{"compound": "rhombohedral zirconium titanium oxide (Zr6Ti12O)", "space_group": "R-3m, #166", "method": "r2SCAN", "calculated VBM–CBM gap [eV]": 0.0}
{"compound": "monoclinic Au2CaGeSe2Te2", "space_group": "C2, #5", "method": "PBEsol", "remark": "doubtful: the cells may differ in a second way, such as a distortion that only some of them made, so their differences needn't come from the stated change", "enthalpy of formation [eV/atom]": -0.4}
{"compound": "orthorhombic TiTaCo4Ni2 intermetallic", "space_group": "Pmm2, #25", "method": "EAM (force field)", "VRH shear modulus G [GPa]": 68.72, "E_VRH [GPa]": 182.8, "Poisson's ratio from the Hill-averaged bulk and shear moduli": 0.330, "polycrystalline longitudinal sound velocity [km/s]": 5.261, "polycrystalline transverse sound velocity [km/s]": 2.648, "Debye characteristic temperature from elastic data [K]": 382.7}
{"compound": "monoclinic rubidium strontium cadmium bromide (RbSrCdBr5)", "space_group": "C2/c, #15", "method": "r2SCAN+rVV10", "electron DOS effective mass [m_0]": 0.44, "NC (300 K) [cm^-3]": 7.3e+18, "energy difference between the first and second conduction bands [eV]": 0.75, "effective mass of holes [m_0]": 3.6, "density of states effective mass of holes [m_0]": 3.3, "NV (300 K) [cm^-3]": 1.5e+20}